Calculated properties

Compound & Space group & Method & Net moment [μB/formula unit] \\
\hline
FeB4 & P63/mmc, #194 & DFT (r2SCAN) & 1.17 \\